Measurements on Al2O3 (α (sapphire), R-3c) find a heat capacity of 77 J/(mol K) (single crystal). At the DFT-r2SCAN level, theta-alumina (Al2O3) (C2/m) shows a molar heat capacity at constant volume at 50 K of 2.5 J/(mol K), a molar heat capacity at constant volume at 100 K of 16.5 J/(mol K), a molar heat capacity at constant volume at 200 K of 53.5 J/(mol K), a molar heat capacity at constant volume at 298 K of 78.5 J/(mol K), a molar heat capacity at constant volume at 600 K of 109.5 J/(mol K) and a molar heat capacity at constant volume at 1000 K of 118.5 J/(mol K).
At the DFT-r2SCAN level, orthorhombic Sm$_2$BaO$_4$ (Pnma) shows a molar heat capacity at constant volume at 50 K of 35.7 J/(mol K), a molar heat capacity at constant volume at 100 K of 79.1 J/(mol K), a molar heat capacity at constant volume at 200 K of 130.2 J/(mol K), a molar heat capacity at constant volume at 298 K of 150.5 J/(mol K), a molar heat capacity at constant volume at 600 K of 168.0 J/(mol K) and a molar heat capacity at constant volume at 1000 K of 172.2 J/(mol K).